DFT results

Compound & System & Method & Remark & E$_b$ (isolated defects minus complex) for Mg$_\text{Si}^{0}$ + V$_\text{O}^{2+}$ -> (Mg$_\text{Si}$–V$_\text{O}$)$^{2+}$ [eV] \\
\hline
α-quartz silica & vacancy–Mg complex (VO–MgSi) & hybrid DFT (HSE06) & the host may rearrange around Mg_Si–v_O(+2); a lower state of Mg_Si–v_O(+2) may be missing; Mg_Si–v_O(+2) may not be converged; the host may rearrange around Mg_Si(0) & 2.86 \\